First-principles data

1. chalcopyrite CdGeP2 in I-42d, Sb on Ge's site: DD-RSH-CAM (+/0) charge transition level above the VBM 1.57 eV, (+/0) charge transition level below the CBM 0.13 eV, (0/-) charge transition level above the VBM 1.60 eV, (0/-) charge transition level below the CBM 0.11 eV
2. HgBeSe2 in Pna21, Be vacancy: DFT-HSE06 (remark: further charges may be stable) (2+/0) charge transition level above the VBM 0.49 eV, (2+/0) charge transition level below the CBM 1.42 eV, (0/2-) charge transition level above the VBM 0.73 eV, (0/2-) charge transition level below the CBM 1.19 eV
3. galena (lead sulphide) in Fm-3m, cubic, Ta at an interstitial site: DD-RSH-CAM (remark: further charges may be stable) (5+/4+) charge transition level above the VBM 0.54 eV, (5+/4+) charge transition level below the CBM 0.03 eV, (4+/3+) charge transition level above the VBM 0.55 eV, (4+/3+) charge transition level below the CBM 0.02 eV, (3+/2+) charge transition level above the VBM 0.57 eV, (3+/2+) charge transition level below the CBM 0.00 eV
4. alpha-germanium monosulfide, F dopant on a S site: DD-RSH-CAM (+/-) charge transition level above the VBM 1.12 eV, (+/-) charge transition level below the CBM 0.53 eV
5. rhombohedral platinum(IV) sulfide in R-3m, rhombohedral, S monovacancy: r²SCAN+rVV10 with HSE06 band edges (+/0) charge transition level above the VBM 0.38 eV, (0/-) charge transition level above the VBM 1.34 eV, (0/-) charge transition level below the CBM 0.42 eV, (-/2-) charge transition level above the VBM 1.75 eV, (-/2-) charge transition level below the CBM 0.01 eV
6. cubic YSc3O6 in Ia-3, cubic, H at an interstitial site: r²SCAN with HSE06 band edges (+/-) charge transition level above the VBM 3.44 eV, (+/-) charge transition level below the CBM 1.97 eV
7. Bi2TeS2 in R3m, Te on Bi's site, site 3a at 0 0 0: r²SCAN+rVV10 with HSE06 band edges (+/0) charge transition level above the VBM 1.15 eV, (+/0) charge transition level below the CBM 0.00 eV
8. monoclinic RbBiCr4O14 in P2_1/c, monoclinic, interstitial Bi: r²SCAN with HSE06 band edges (remark: further charges may be stable) (+/0) charge transition level above the VBM 2.67 eV, (+/0) charge transition level below the CBM 0.76 eV
9. monoclinic BaBiBS4 in C2/m, monoclinic, Pb dopant on a Bi site: r²SCAN with HSE06 band edges (+/-) charge transition level above the VBM 0.90 eV, (+/-) charge transition level below the CBM 1.89 eV
10. α-quartz silicon dioxide in P3_221, trigonal, B dopant on a Si site: r²SCAN with HSE06 band edges (remark: further charges may be stable) (0/-) charge transition level above the VBM 2.92 eV, (0/-) charge transition level below the CBM 4.86 eV
11. orthorhombic copper germanium sulfide in Imm2, orthorhombic, interstitial Cu: r²SCAN with HSE06 band edges (+/0) charge transition level above the VBM 0.62 eV, (+/0) charge transition level below the CBM 0.02 eV
12. tetragonal Ga2SbAs in I-42d, tetragonal, H at an interstitial site: r²SCAN+rVV10 with HSE06 band edges (+/-) charge transition level above the VBM 0.50 eV, (+/-) charge transition level below the CBM 0.57 eV